Calculations on AgF6Hf in Fm-3m, cubic with r2SCAN meta-GGA yield a magnetization of 0.078 T.
With r2SCAN+rVV10, we obtain for CmTlPo2 in R-3m, rhombohedral a ΔEf of -0.91 eV atom⁻¹.
Calculations on YTaCo in P4/nmm with r2SCAN meta-GGA yield a density of states at the Fermi energy including spin-orbit interaction of 0.82 per eV per atom and a cohesive energy including spin-orbit coupling of 5.51 eV atom⁻¹.
Calculations on Ba8PdN2 in C2/m with r2SCAN+rVV10 yield a mass density of 3.69 g/cm^3.
With r2SCAN meta-GGA, we obtain for CsNaO5Si2 in Pna21, orthorhombic a spontaneous polarization of 0.0 μC/cm2, an upper bound on the polarization switching barrier of 24.2 meV/atom, a potential-well depth of the polar phase (upper limit) of 0.4 meV/atom and an excess energy of the non-polar reference phase over the polar crystal of 0.4 meV/atom.
Calculations on tetragonal BiOBr (001)/tetragonal AuI (001) with r2SCAN+rVV10 yield a separation work of 0.189 J m-2, a shortest interatomic distance across the interface of 3.60 angstrom and an interface dipole of 0.111 eV.
With r2SCAN meta-GGA, we obtain for NbSb4V in Cm, monoclinic a niobium electric field gradient (Vzz) of -5.47 ×10²¹ V/m², a (Vxx − Vyy)/Vzz at the Nb site of 0.33, a magnitude of e²qQ/h at the Nb site of 42.3 MHz, a highest Nb NQR frequency of 7.00 MHz, a vanadium electric field gradient (Vzz) of -3.79 ×10²¹ V/m² and a (Vxx − Vyy)/Vzz at the V site of 0.25.
Calculations on substitutional F on the O site (F_O) in tetragonal Ba2MgO7Si2 (site 4e at 0.36 0.86 0.75, in the growth that favours it most) with r2SCAN with HSE06 band edges yield an E_f(q = +1, EF = E_VBM) of -3.11 eV and an E_f(q = -1, EF = E_VBM) of 6.38 eV.
With DFT (PBEsol), we obtain for Au3In4 in R-3m a softest optical mode frequency at q = 0 (negative if unstable) of 37.01 cm-1.
Calculations on orthorhombic Sb2S3 (100)/cubic RbI (100) with r2SCAN+rVV10 yield a separation work of 0.203 J m-2, a shortest interatomic distance across the interface of 3.48 angstrom and an interface dipole of 0.384 eV.
Calculations on CuPd3Ti2 in P4mm, tetragonal with r2SCAN meta-GGA yield a ρλ along the worst axis of 38.0 ×10⁻¹⁶ Ω m².
Calculations on F6RuY in R-3, rhombohedral with r2SCAN meta-GGA yield a shortest Ru–F distance of 2.00 angstrom and a shortest Y–F distance of 2.18 angstrom.
With r2SCAN meta-GGA, we obtain for VCoB3 in Cmcm a magnitude of e²qQ/h at the Co site of 12.3 MHz and a highest Co NQR frequency of 2.59 MHz.
With r2SCAN meta-GGA, we obtain for AlLiO2 in Cm, monoclinic a calculated band gap of 4.30 eV.
With r2SCAN meta-GGA, we obtain for Sr2Ca3Mg3 in Immm a bulk modulus B0 of 19 GPa.
With r2SCAN-L, we obtain for Li2RhSb in F-43m, cubic a DOS within ~0.2 eV of EF of 0.483 states/eV per atom and a Fermi velocity averaged over the Fermi surface of 6.550 10⁵ m/s.
With r2SCAN meta-GGA, we obtain for Mg2PdIn in F-43m a shear modulus of 20.5 GPa and a Young's modulus of elasticity of 56.6 GPa.
With r2SCAN meta-GGA, we obtain for D024 Pd3Zr in P63/mmc, hexagonal (remark: metallic, and in good metals electrons carry most of the heat) an electronic heat conductivity λe at 300 K by the Wiedemann–Franz–Lorenz law of 49 W/mK, a B/G of 2.20, a compressional wave velocity of 5.31 km s⁻¹, a speed of sound (transverse waves) of 2.83 km s⁻¹, a mean sound velocity vm of 3.16 km s⁻¹, a Debye temperature of 373 K and a theoretical minimum κL of 0.96 W/mK.
Calculations on CH7N7O4 in P-1, triclinic with r2SCAN+rVV10 shifted to the HSE06 gap yield a direct-transition absorption onset at α = 1 × 10⁴ cm⁻¹ of 3.65 eV, a calculated onset energy in excess of the band gap Eg of 0.03 eV, a direct-transition absorption onset at α = 10 × 10⁴ cm⁻¹ of 4.58 eV, a direct-transition absorption coefficient α(589 nm) of 0.00 per μm and a theoretical maximum power conversion efficiency of a 0.5 μm thick solar cell from direct absorption of 0.6 %.
Calculations on CuZn(110) on ThO2(110) (fluorite structure) with r2SCAN+rVV10 (remark: this method failed a lab check: a work of adhesion's change between two substrates) yield an ideal work of separation (W_sep) of 0.94 J m-2, a work of adhesion (limited to the metal's work of cohesion) of 0.94 J m-2 and a contact angle θ of 115 degrees.
With r2SCAN meta-GGA, we obtain for AsS4Th5 in Immm, orthorhombic a density of states at the Fermi energy including spin-orbit interaction of 0.61 per eV per atom.
With r2SCAN meta-GGA, we obtain for AlAsNi6 in P4/mmm, tetragonal a bulk modulus B0 of 205 GPa.
With r2SCAN+rVV10, we obtain for BaS3Zr in C2/m, monoclinic an average electron effective mass of 0.32 m_e.
Calculations on delta-NbNi3 with PET-OMAD-S (machine-learned potential) yield a softest optical mode frequency at q = 0 (negative if unstable) of 142.4 cm-1.